Simulation summary

r2SCAN+rVV10 gives MgZr4Pt4Au2Pb4Sn (space group I-4) a unit-cell volume (32 atoms) of 693.4 Å³.

r2SCAN+D3(BJ)+SOC predicts that CaZnGe2 (space group R-3m) has a unit-cell volume (hexagonal axes, 12 atoms) of 246.4 Å³ and a volume per atom of 20.54 Å³.